Formula & Space group & Method & Real permittivity ε′ at 633 nm & Imaginary part of the dielectric function at 633 nm \\
\hline
La2PdAl7 & P-4m2 & r2SCAN & -8.6 & 29 \\
Ca4Y3ScSe8 & R-3m & r2SCAN & 0.07 & 1.7 \\